First-principles data

According to r2SCAN, NiPt3Zn2H2 in #164 has a magnetic moment per formula unit of 0.00 μB.

At the PBEsol level, Ti3VCrN5 in #160 (remark: another spin order may be lower) shows a net magnetic moment of 2.01 μB per formula unit.

At the PBE level, Hf2Ir2Zn in #127 shows a magnetic moment per formula unit of 0.00 μB.

According to PW91, MnPtPdNi in #47 has a total magnetic moment per formula unit of 4.99 μB.